r2SCAN with HSE06 band edges predicts that C(O) in matlockite-type NdOCl (in the growth limit that most favours this defect) (remark: further charges may be stable) has a defect formation energy of the +4 charge state for EF at the valence band edge of -7.07 eV, a defect formation energy of the +3 charge state for EF at the valence band edge of -4.96 eV, a defect formation energy of the +2 charge state for EF at the valence band edge of -2.64 eV, a defect formation energy of the +1 charge state for EF at the valence band edge of 0.26 eV, a defect formation energy of the 0 charge state for EF at the valence band edge of 3.64 eV and a defect formation energy of the -1 charge state for EF at the valence band edge of 7.09 eV. r2SCAN with HSE06 band edges gives Sb(Sn) in Ba₄Sn₃O₁₀ (barium tin oxide) (I4/mmm, #139) (Wyckoff position 4e (0, 0, 0.14), at the chemical potential limit most favorable to the defect) (remark: further charges may be stable) a defect formation energy of the +1 charge state for EF at the valence band edge of -3.01 eV. r2SCAN with HSE06 band edges predicts that Li(Mg) in Cu₂MgSiTeSe₃ (Cm, #8) (in the growth limit that most favours this defect) has a defect formation energy of the 0 charge state for EF at the valence band edge of 0.46 eV and a defect formation energy of the -1 charge state for EF at the valence band edge of 0.54 eV. r2SCAN+rVV10 with HSE06 band edges gives V(Ge) in PdGeSeS₂ (C2/m, #12) (in the growth limit that most favours this defect) a defect formation energy of the +2 charge state for EF at the valence band edge of 1.49 eV, a defect formation energy of the +1 charge state for EF at the valence band edge of 2.16 eV, a defect formation energy of the 0 charge state for EF at the valence band edge of 2.86 eV, a defect formation energy of the -2 charge state for EF at the valence band edge of 5.10 eV and a defect formation energy of the -3 charge state for EF at the valence band edge of 8.06 eV. r2SCAN+rVV10 with HSE06 band edges predicts that O on Sb's site in Sr2ZnSbP (P21/m) (in the growth that favours it most) has a defect formation energy of the +1 charge state for EF at the valence band edge of 3.20 eV, a defect formation energy of the 0 charge state for EF at the valence band edge of 3.60 eV and a defect formation energy of the -1 charge state for EF at the valence band edge of 3.80 eV. r2SCAN+rVV10 with HSE06 band edges gives Pᵢ in ordered InAs₀.₇₅P₀.₂₅ (Pmm2, #25) (in the growth limit that most favours this defect) a defect formation energy of the +2 charge state for EF at the valence band edge of 2.56 eV, a defect formation energy of the +1 charge state for EF at the valence band edge of 2.26 eV, a defect formation energy of the 0 charge state for EF at the valence band edge of 2.88 eV and a defect formation energy of the -1 charge state for EF at the valence band edge of 3.70 eV. r2SCAN with HSE06 band edges gives Si(Al) in ordered Ga₀.₂₅Al₀.₇₅N (Pmn2₁, #31) (under growth conditions most conducive to the defect, on the 2a site at (0, 0.83, 0.5)) a defect formation energy of the +1 charge state for EF at the valence band edge of -2.72 eV, a defect formation energy of the 0 charge state for EF at the valence band edge of 2.19 eV and a defect formation energy of the -1 charge state for EF at the valence band edge of 7.92 eV. r2SCAN with HSE06 band edges gives F(S) in chalcopyrite AgInS₂ (I-42d, #122) (in the growth limit that most favours this defect) a defect formation energy of the +1 charge state for EF at the valence band edge of 0.04 eV, a defect formation energy of the 0 charge state for EF at the valence band edge of 1.49 eV and a defect formation energy of the -1 charge state for EF at the valence band edge of 3.05 eV. r2SCAN with HSE06 band edges gives Ce on Zn's site in Zn3TeS2 (Cc) (site 4a at 0.04 0.24 0.5, in the growth that favours it most) (remark: further charges may be stable) a defect formation energy of the +2 charge state for EF at the valence band edge of -0.08 eV, a defect formation energy of the +1 charge state for EF at the valence band edge of -0.18 eV and a defect formation energy of the 0 charge state for EF at the valence band edge of 2.26 eV. r2SCAN with HSE06 band edges gives O(F) in orthorhombic BaF₂ (Pnma, #62) (4c site (0.36, 0.25, 0.43), most favorable growth conditions for this defect) a defect formation energy of the +1 charge state for EF at the valence band edge of -0.57 eV, a defect formation energy of the 0 charge state for EF at the valence band edge of 1.31 eV and a defect formation energy of the -1 charge state for EF at the valence band edge of 5.48 eV. r2SCAN with HSE06 band edges gives S(Sn) in SnS₂ (tin sulfide) (Fd-3m, #227) (in the growth limit that most favours this defect) a defect formation energy of the 0 charge state for EF at the valence band edge of 1.97 eV. r2SCAN+rVV10 with HSE06 band edges predicts that V(H) in C₉H₆CrO₃ (P2₁/m, #11) (4f (0.47, 0.14, 0.86), μi fixed by equilibrium with the decomposition products) (remark: further charges may be stable) has a defect formation energy of the 0 charge state for EF at the valence band edge of 2.36 eV and a defect formation energy of the -1 charge state for EF at the valence band edge of 5.04 eV. r2SCAN with HSE06 band edges predicts that S(Hg) in ordered Mg₀.₇₅Hg₀.₂₅S (P-43m, #215) (in the growth limit that most favours this defect) has a defect formation energy of the +3 charge state for EF at the valence band edge of 0.91 eV, a defect formation energy of the +2 charge state for EF at the valence band edge of 0.83 eV, a defect formation energy of the +1 charge state for EF at the valence band edge of 1.27 eV, a defect formation energy of the 0 charge state for EF at the valence band edge of 2.23 eV, a defect formation energy of the -1 charge state for EF at the valence band edge of 4.35 eV and a defect formation energy of the -2 charge state for EF at the valence band edge of 6.67 eV. r2SCAN with HSE06 band edges predicts that Si(Be) in Cu₂BeSiS₄ (I-42m, #121) (in the growth limit that most favours this defect) (remark: further charges may be stable) has a defect formation energy of the -4 charge state for EF at the valence band edge of 12.95 eV. r2SCAN+rVV10 with HSE06 band edges gives Hg(Mg) in Mg₂HgSe₃ (magnesium mercury selenide) (Cc, #9) (under growth conditions most conducive to the defect, on the 4a site at (0, 0.08, 0)) a defect formation energy of the +2 charge state for EF at the valence band edge of -0.31 eV, a defect formation energy of the +1 charge state for EF at the valence band edge of 0.09 eV and a defect formation energy of the 0 charge state for EF at the valence band edge of 0.05 eV. r2SCAN with HSE06 band edges predicts that Zn(Al) in La₃ZnAlS₇ (lanthanum zinc aluminum sulfide) (P6₃, #173) (in the growth limit that most favours this defect) (remark: further charges may be stable) has a defect formation energy of the +1 charge state for EF at the valence band edge of 1.04 eV and a defect formation energy of the -1 charge state for EF at the valence band edge of 2.06 eV. r2SCAN with HSE06 band edges predicts that Si(B) in Ba₃Si₂B₆O₁₆ (P-1, #2) (Wyckoff position 2i (0.32, 0.76, 0.3), at the chemical potential limit that most favours the defect) has a defect formation energy of the +1 charge state for EF at the valence band edge of -3.35 eV, a defect formation energy of the 0 charge state for EF at the valence band edge of 2.64 eV, a defect formation energy of the -1 charge state for EF at the valence band edge of 7.22 eV, a defect formation energy of the -2 charge state for EF at the valence band edge of 13.98 eV and a defect formation energy of the -3 charge state for EF at the valence band edge of 20.99 eV. r2SCAN with HSE06 band edges predicts that Hᵢ in zinc-blende GaP (in the growth limit that most favours this defect) has a defect formation energy of the +1 charge state for EF at the valence band edge of 1.17 eV and a defect formation energy of the -1 charge state for EF at the valence band edge of 3.73 eV. r2SCAN with HSE06 band edges gives As on In's site in Li4InAsO6 (C2) (in the growth that favours it most) (remark: further charges may be stable) a defect formation energy of the +2 charge state for EF at the valence band edge of -3.52 eV and a defect formation energy of the 0 charge state for EF at the valence band edge of 2.58 eV. r2SCAN with HSE06 band edges predicts that F on O's site in AlTaO4 (Pbcn) (site 8d at 0.23 0.19 0.08, in the growth that favours it most) (remark: further charges may be stable) has a defect formation energy of the +1 charge state for EF at the valence band edge of -3.53 eV and a defect formation energy of the 0 charge state for EF at the valence band edge of 0.97 eV. r2SCAN+rVV10 with HSE06 band edges gives Sr(Pb) in tetragonal PbO (in the growth limit that most favours this defect) a defect formation energy of the 0 charge state for EF at the valence band edge of 0.71 eV. r2SCAN with HSE06 band edges gives V(La) in La₃CoWO₆S₃ (P6₃/m, #176) (in the growth limit that most favours this defect) (remark: further charges may be stable) a defect formation energy of the +1 charge state for EF at the valence band edge of 3.53 eV, a defect formation energy of the -1 charge state for EF at the valence band edge of 4.27 eV, a defect formation energy of the -2 charge state for EF at the valence band edge of 4.61 eV and a defect formation energy of the -3 charge state for EF at the valence band edge of 5.53 eV. r2SCAN with HSE06 band edges gives Mg on Ge's site in MgGeN2 (Cm) (site 2a at 0.75 0 0.27, in equilibrium with the phases into which the crystal would decompose) (remark: further charges may be stable) a defect formation energy of the -1 charge state for EF at the valence band edge of 3.60 eV and a defect formation energy of the -2 charge state for EF at the valence band edge of 4.68 eV. r2SCAN with HSE06 band edges gives Li(Sr) in double perovskite Sr₂DyNbO₆ (in the growth limit that most favours this defect) a defect formation energy of the +1 charge state for EF at the valence band edge of 1.48 eV, a defect formation energy of the 0 charge state for EF at the valence band edge of 2.16 eV and a defect formation energy of the -1 charge state for EF at the valence band edge of 3.19 eV.